When intermetallic Cu₇Ag (space group P4/mmm, #123) (spin-orbit: if heavy) is calculated with r²SCAN with the coupling to phonons, the Sommerfeld coefficient γ in r2SCAN, with any correction for spin-orbit coupling is 6.11 mJ/(mol K²).

We ran r²SCAN+U+rVV10 on RbKCoCl₄ (rubidium potassium cobalt chloride) (space group P2₁/m, #11) and found that its Curie Weiss temperature is -4.3 K.

We ran r²SCAN+U on gillespite (FeBaSi₄O₁₀) and found that its bulk modulus is 89 GPa. When FeBaSi4O10 (P4/ncc) is measured, the bulk modulus is 62 GPa (gillespite I (tetragonal), single crystal, isothermal, static compression).

We ran PET-OMat-S (machine-learned potential) on CuPN₂ (space group I4̄2d, #122) (+2.4% [001] uniaxial strain) and found that its volume is 10 Å³/atom.

We ran r2SCAN on Ra3ZnGe2O8 (space group P-3m1) and found that its formation energy is -2.4 eV/atom.

We ran HSE06 on Mg₉W₁₂O₂H₂S₂₄IBr₉Cl₆ (space group P3, #143) and found that its calculated band gap is 2.2 eV.

When the (100) sphalerite zinc monoselenide surface is calculated with r2SCAN, the surface energy is 0.6 J/m2. As measured, ZnSe (F-43m) has a surface energy of 0.6 J/m² ((110) face, fracture energy, fracture experiments).

We ran TM on Li₅AgS₄ (lithium silver sulfide) (space group C2/m, #12) (remark: doubtful: the gap is so narrow that the bands may be inverted) and found that its mean electron effective mass is 0.53 m_e.

We ran HISS on Ga₇P₃As₂Sb₂ (space group Cm, #8) and found that its calculated widest gap near the Fermi level is 0.443 eV and its calculated gap between filled and empty levels is 0.443 eV.

We ran r2SCAN on PdPtSb₂ (palladium platinum antimonide) (space group P3̄m1, #164) and found that its absorption of a small sphere in water (400 to 700 nm) is 21 μm²/μm³ and its absorption of a small sphere in water (700 to 1350 nm) is 3.9 μm²/μm³.

We ran the study of a defect (r²SCAN, along one configuration coordinate) on vanadium incorporated on the Mo sublattice in Nb₂MoO₈ (niobium molybdenum oxide) (space group P1, #1) and found that its width of the defect's emission band at half its height, at 300 K is 0.64 eV and its defect's Huang-Rhys factor is 15.1.

When RbInBr2 (space group P4/mmm) is calculated with r²SCAN+rVV10, the electrons per atom (filled shells, Rb 4p) is 6.0, the band centre from the valence band top (filled shells, Rb 4p) is -10.68 eV, the electrons per atom (filled shells, In 5s) is 1.9, the band centre from the valence band top (filled shells, In 5s) is -3.14 eV, the electrons per atom (filled shells, In 5p) is 0.8 and the electrons per atom (filled shells, Br 4p) is 5.6.